crystal & symmetry & functional & result \\
\hline
Ba2MnAu3Sb4 & P-4m2, no. 115 & r²SCAN+rVV10 & E_above_hull 34 meV/atom; cohesive energy 3.73 eV atom⁻¹; total density of states (TDOS) at EF 0.14 per eV per atom; bare Sommerfeld coefficient 3.2 mJ/(mol K²); density 8.87 g/cc; energy of formation including the spin-orbit interaction -0.674 eV atom⁻¹ \\
Mg4AgIn5 & P4/mmm, no. 123 & r2SCAN & E_above_hull 24 meV/atom; cohesive energy 2.28 eV atom⁻¹; total density of states (TDOS) at EF 0.33 per eV per atom; bare Sommerfeld coefficient 7.8 mJ/(mol K²); density 5.84 g/cc \\
CrSnSeF2 & P4/mmm, no. 123 & r2SCAN & E_above_hull 237 meV/atom; cohesive energy 3.86 eV atom⁻¹; total density of states (TDOS) at EF 0.18 per eV per atom; bare Sommerfeld coefficient 2.10 mJ/(mol K²); density 5.27 g/cc; energy of formation including the spin-orbit interaction -1.646 eV atom⁻¹ \\
Pd3Te8 & R-3 & r²SCAN+rVV10 & E_above_hull 33 meV/atom; cohesive energy 3.29 eV atom⁻¹; total density of states (TDOS) at EF 0.47 per eV per atom; bare Sommerfeld coefficient 12.1 mJ/(mol K²); density 8.04 g/cc; energy of formation including the spin-orbit interaction -0.248 eV atom⁻¹ \\
LaMnIn5 & P4/mmm, no. 123 & r2SCAN & E_above_hull 0.0 meV/atom; cohesive energy 3.11 eV atom⁻¹; total density of states (TDOS) at EF 0.48 per eV per atom; bare Sommerfeld coefficient 7.91 mJ/(mol K²); density 7.22 g/cc \\
NiPdVSe4 & Imma, no. 74 & r2SCAN & E_above_hull 80 meV/atom; cohesive energy 3.88 eV atom⁻¹; total density of states (TDOS) at EF 0.42 per eV per atom; bare Sommerfeld coefficient 6.86 mJ/(mol K²); density 6.38 g/cc \\
Sr3Ga2 & C2/c, no. 15 & r2SCAN & E_above_hull 26 meV/atom; cohesive energy 2.60 eV atom⁻¹; total density of states (TDOS) at EF 0.65 per eV per atom; bare Sommerfeld coefficient 7.60 mJ/(mol K²); density 4.10 g/cc \\
RhPtSn4 & P4/mmm, no. 123 & r2SCAN & E_above_hull 0.0 meV/atom; cohesive energy 4.46 eV atom⁻¹; total density of states (TDOS) at EF 0.27 per eV per atom; bare Sommerfeld coefficient 3.84 mJ/(mol K²); density 9.78 g/cc; energy of formation including the spin-orbit interaction -0.423 eV atom⁻¹ \\
Cu3Zn & P6_3/mmc, no. 194 & r2SCAN & E_above_hull 0.0 meV/atom; cohesive energy 3.36 eV atom⁻¹; total density of states (TDOS) at EF 0.25 per eV per atom; bare Sommerfeld coefficient 2.36 mJ/(mol K²); density 8.94 g/cc \\
Y3Ir2Sn4 & C2/m & r2SCAN & E_above_hull 88 meV/atom; cohesive energy 5.14 eV atom⁻¹; total density of states (TDOS) at EF 0.41 per eV per atom; bare Sommerfeld coefficient 8.64 mJ/(mol K²); density 8.81 g/cc; energy of formation including the spin-orbit interaction -0.725 eV atom⁻¹ \\
Ba7Pd2Ag2 & Imm2 & r2SCAN & E_above_hull 65 meV/atom; cohesive energy 2.85 eV atom⁻¹; total density of states (TDOS) at EF 0.75 per eV per atom; bare Sommerfeld coefficient 19.5 mJ/(mol K²); density 5.25 g/cc \\
YbPtH4 & Cmcm, no. 63 & r2SCAN & E_above_hull 35 meV/atom; cohesive energy 3.37 eV atom⁻¹; total density of states (TDOS) at EF 0.30 per eV per atom; bare Sommerfeld coefficient 4.26 mJ/(mol K²); density 10.76 g/cc; energy of formation including the spin-orbit interaction -0.522 eV atom⁻¹ \\
EuRhIr & Imma & r2SCAN & E_above_hull 0.0 meV/atom; cohesive energy 5.47 eV atom⁻¹; total density of states (TDOS) at EF 1.57 per eV per atom; bare Sommerfeld coefficient 11.07 mJ/(mol K²); density 13.52 g/cc; energy of formation including the spin-orbit interaction -0.571 eV atom⁻¹ \\
Sr2NiIr3Si4 & P-4m2, no. 115 & r2SCAN & E_above_hull 99 meV/atom; cohesive energy 5.59 eV atom⁻¹; total density of states (TDOS) at EF 0.56 per eV per atom; bare Sommerfeld coefficient 13.1 mJ/(mol K²); density 8.81 g/cc; energy of formation including the spin-orbit interaction -0.759 eV atom⁻¹ \\
V4FeGaC2 & P-6m2, no. 187 & r2SCAN & E_above_hull 86 meV/atom; cohesive energy 5.60 eV atom⁻¹; total density of states (TDOS) at EF 0.47 per eV per atom; bare Sommerfeld coefficient 8.80 mJ/(mol K²); density 6.38 g/cc \\
Ti2TaPt & P42/mmc & r2SCAN & E_above_hull 0.0 meV/atom; cohesive energy 6.40 eV atom⁻¹; total density of states (TDOS) at EF 0.67 per eV per atom; bare Sommerfeld coefficient 6.28 mJ/(mol K²); density 11.98 g/cc; energy of formation including the spin-orbit interaction -0.657 eV atom⁻¹ \\
Y4BiN3 & P6_3/mmc, no. 194 & r2SCAN & E_above_hull 136 meV/atom; cohesive energy 5.76 eV atom⁻¹; total density of states (TDOS) at EF 0.28 per eV per atom; bare Sommerfeld coefficient 5.20 mJ/(mol K²); density 7.06 g/cc; energy of formation including the spin-orbit interaction -1.608 eV atom⁻¹ \\
NpOsPN & P4/nmm, no. 129 & r2SCAN & E_above_hull 0.0 meV/atom; cohesive energy 6.26 eV atom⁻¹; total density of states (TDOS) at EF 0.56 per eV per atom; bare Sommerfeld coefficient 5.24 mJ/(mol K²); density 12.39 g/cc; energy of formation including the spin-orbit interaction -1.085 eV atom⁻¹ \\
Ba6Au2N & P2_1/c, no. 14 & r2SCAN & E_above_hull 17 meV/atom; cohesive energy 3.20 eV atom⁻¹; total density of states (TDOS) at EF 0.73 per eV per atom; bare Sommerfeld coefficient 15.48 mJ/(mol K²); density 5.83 g/cc; energy of formation including the spin-orbit interaction -0.556 eV atom⁻¹ \\
TiAsS4 & P2/m, no. 10 & r²SCAN+rVV10 & E_above_hull 99 meV/atom; cohesive energy 4.12 eV atom⁻¹; total density of states (TDOS) at EF 0.35 per eV per atom; bare Sommerfeld coefficient 4.92 mJ/(mol K²); density 3.46 g/cc \\
Hf4Nb2Al3C3 & C2/c, no. 15 & r2SCAN & E_above_hull 44 meV/atom; cohesive energy 6.72 eV atom⁻¹; total density of states (TDOS) at EF 0.32 per eV per atom; bare Sommerfeld coefficient 9.1 mJ/(mol K²); density 8.92 g/cc; energy of formation including the spin-orbit interaction -0.729 eV atom⁻¹ \\
YNi6Zn6 & Immm, no. 71 & r2SCAN & E_above_hull 31 meV/atom; cohesive energy 3.43 eV atom⁻¹; total density of states (TDOS) at EF 0.48 per eV per atom; bare Sommerfeld coefficient 14.7 mJ/(mol K²); density 8.11 g/cc \\
SrAg5Zn2 & Immm & r2SCAN & E_above_hull 74 meV/atom; cohesive energy 2.49 eV atom⁻¹; total density of states (TDOS) at EF 0.38 per eV per atom; bare Sommerfeld coefficient 7.12 mJ/(mol K²); density 7.81 g/cc \\
BaSr3Ga2 & Pmc2_1, no. 26 & r2SCAN & E_above_hull 61 meV/atom; cohesive energy 2.47 eV atom⁻¹; total density of states (TDOS) at EF 0.55 per eV per atom; bare Sommerfeld coefficient 7.74 mJ/(mol K²); density 3.81 g/cc \\